Calculations on wurtzite MgS (P63mc) with r2SCAN meta-GGA yield an electronic permittivity of 3.76, a lowest optical vibration at Γ of 93 cm⁻¹, a highest vibration at Γ, with the longitudinal shift of 436 cm⁻¹ and a mean frequency of the polar vibrations of 332 cm⁻¹. In the lab, MgS (rock-salt, Fm-3m) shows an electronic permittivity of 5.11.